DFT results

Q: What does r²SCAN give for K$_2$Ta$_4$O$_{11}$ (R-3c, No. 167)?
A: The total magnetic moment is 0.00 μB per formula unit.

Task: estimate the r²SCAN+rVV10 result for Sr$_3$BiBr$_3$ (Pm-3m, No. 221).
Answer: net moment 0.00 μB/formula unit

Q: What does r²SCAN give for Mg3TeO6 (C2/c)?
A: The total spin moment is 0.00 μB per formula unit.

Q: What does r²SCAN give for Co2As3S3 (R3)?
A: The total magnetic moment per formula unit is 0.00 μB.

Q: What does r²SCAN+rVV10 give for NaNbV$_2$O$_8$ (Pmn2$_1$, No. 31)?
A: The total spin moment is 0.00 μB per formula unit.

Q: What does HSE give for Nb$_2$Mn$_2$FeAl (Cmcm, No. 63) (remark: other calculations of this phase find no net moment)?
A: The M$_{tot}$ is 5.44 μB per formula unit.

Q: What does WC give for RuFe (Cmmm, No. 65) (remark: another spin order may be lower)?
A: The magnetic moment is 3.19 μB/formula unit.

Task: estimate the BEEF-vdW result for V$_4$Nb$_2$MoWSe$_{16}$ (Amm2, No. 38) (remark: another spin order may be lower).
Answer: net magnetic moment 4.00 μB/formula unit

Q: What does r²SCAN+rVV10 give for K$_6$Hf$_2$ZrTe$_6$Cl$_3$ (P-31m, No. 162)?
A: The total magnetic moment per formula unit is 0.00 μ_B.

Task: estimate the GGA-PBEsol result for ThBeSi (P-6m2, No. 187).
Answer: net magnetic moment 0.00 μB per formula unit

Q: What does PBE0 give for YNi$_2$B$_2$C (I4/mmm, No. 139)?
A: The magnetic moment is 0.00 μB per formula unit.

Q: What does GGA-PBE give for NaAuTe (P6$_3$/mmc, No. 194)?
A: The net moment per formula unit is 0.00 μB.